Simulation summary

FeOF (iron(III) oxyfluoride) [P2₁/c] was studied in r2SCAN, where its mean spins with what they induce (Fe) equals 4.68 μB. Within r2SCAN+rVV10, RbPSe₃ [P3₁21] is found to have a gap slope with pressure of -92.1 meV/GPa, a calculated gap slope with log volume of 1.61 eV, a calculated least direct gap slope with log volume of 1.76 eV and a hydrostatic bulk modulus of 17.4 GPa. Within HSE06, Li₂Cu₂IrO₆ [C2/m] is found to have a calculated band gap of 1.63 eV. CuNiSe₄ [C2/m] was studied in r2SCAN (remark: elastically unstable), where its elastic constant (C44) equals -5.2 GPa, its elastic constant (C55) equals 27.7 GPa, its elastic constant (C66) equals 38.5 GPa, its elastic constant (C15) equals -4.3 GPa, its elastic constant (C25) equals -2.7 GPa and its elastic constant (C35) equals -17.3 GPa. AgTi₄ [R-3m] was studied in MACE-MPA-0 (machine-learned potential), where its elastic constant C11 equals 164.8 GPa, its elastic constant C12 equals 87.05 GPa, its elastic constant C13 equals 71.48 GPa, its elastic constant C33 equals 186.8 GPa and its elastic constant C44 equals 18.78 GPa. Within r2SCAN+rVV10, MoP(10-11) on a HgCdO₂(11-1) substrate is found to have a shortest distance across of 1.95 Å and an interface dipole of -0.00266 eV. MoTe2 on HfSeS was studied in r2SCAN+rVV10 with HSE06 band edges, where its electron barrier from the lower sheet into the upper equals 0.936 eV. Within HSE06, Na₂ZrS₃ [C2/m] is found to have a formation energy of -1.63 eV per atom. Within r2SCAN, CsKAuF₆ [Cm] is found to have a hole mass (along b) of 37 m_e. Within r2SCAN, MgMnCr4Se8 [F-43m] is found to have a bulk over shear modulus of 2.51, a longitudinal sound speed of 4.73 km/s, a transverse sound speed of 2.41 km/s, a mean sound speed of 2.70 km/s, a Debye temperature of 288 K and a minimum lattice thermal conductivity of 0.68 W/(m K). The Ce(Na) defect in Na₂BeB₂O₅ [C2/c] was studied in DD-RSH-CAM, where its transition level above valence band (0/-1) equals 8.59 eV, its transition level below conduction band (0/-1) equals 1.05 eV, its transition level above valence band (-1/-2) equals 8.75 eV and its transition level below conduction band (-1/-2) equals 0.89 eV. FeCo₂AuN [P4/mmm] was studied in r2SCAN, where its magnetisation equals 1.25 T and its spin polarisation at Fermi level equals -70 %. Ba₈SrGa₂ [C2/m] was studied in r2SCAN, where its nearest neighbours (Ba–Ga) equals 3.35 Å and its nearest neighbours (Ba–Sr) equals 4.30 Å. Holes in Na₂CdCl₄ [Pbam] was studied in r2SCAN + spin-orbit coupling, where its Seebeck coefficient at 300 K (doping 1e+18 per cm³) equals 746 μV/K, its Seebeck coefficient at 300 K (doping 1e+19 per cm³) equals 548 μV/K, its Seebeck coefficient at 300 K (doping 1e+20 per cm³) equals 352 μV/K and its Seebeck coefficient at 300 K (doping 1e+21 per cm³) equals 168 μV/K. Sc₃PdO [I4/mcm] was studied in r2SCAN, where its resistivity times mean free path along worst axis equals 16.4 ×10⁻¹⁶ Ω m². Within r2SCAN + spin-orbit coupling, electrons in BaAl2Ge2 [Pnma] (remark: The undoped crystal's own electrons and holes change the coefficient by 10 μV/K or more up to 10²⁰ per cm³ at 300 K, up to 10²⁰ at 600 K and up to 10²⁰ at 900 K, and the second set's often at heavier doping and lower temperature too. Those values hang on the overlap, and on giving electrons and holes the same relaxation time. r2SCAN can close a real gap. HSE06 gives these bands no gap) is found to have a highest power factor over relaxation time (300 K) of 4.2 ×10¹⁰ W/(m K² s), a highest power factor over relaxation time (600 K) of 12 ×10¹⁰ W/(m K² s) and a highest power factor over relaxation time (900 K) of 21 ×10¹⁰ W/(m K² s).